DFT results

* orthorhombic AlWS4 (Cmmm, orthorhombic): r²SCAN-L theoretical electronic band gap 0.0 eV
* tetragonal ZnCdS2 (P-4m2, tetragonal), external pressure of 1.5 GPa: rVV10+U theoretical electronic band gap 1.3 eV
* cubic Pb5Sn3Rh4 (P-43m, cubic): hybrid DFT (HSE06) theoretical electronic band gap 0.0 eV
* trigonal Ba3OSe2 (P-3m1, trigonal): hybrid DFT (HSE06) theoretical electronic band gap 2.7 eV
* tetragonal Cs2IF (P4/nmm, tetragonal): hybrid DFT (HSE06) theoretical electronic band gap 5.2 eV
* Ni8N (Fm-3m), +1.5% uniaxial strain along [001]: hybrid DFT (HSE06) theoretical electronic band gap 0.0 eV
* triclinic C20H18Cl4N8Pd2 (P-1, triclinic): hybrid DFT (HSE06) theoretical electronic band gap 3.9 eV
* monoclinic MoPaCr2O8 (C2, monoclinic): r²SCAN+U theoretical electronic band gap 0.9 eV